When Zr₃Pd₄Bi₄ [I4̄2m] is calculated with HSE06 + spin-orbit coupling, the intrinsic thermopower at 300 K with a scattering rate proportional to the density of states is -864 μV K⁻¹, the intrinsic thermopower at 600 K with a scattering rate proportional to the density of states is -439 μV K⁻¹ and the intrinsic thermopower at 900 K with a scattering rate proportional to the density of states is -290 μV K⁻¹. When Sc₄ZrAg₃ [P4/mmm] is calculated with DFT-r2SCAN, the modulus of rigidity (G) is 22.6 GPa, the E-modulus is 61.7 GPa, the transverse contraction ratio is 0.36, the theoretical density is 5.91 g/cc, the K is 75.5 GPa and the universal elastic anisotropy (A_U) is 7.1.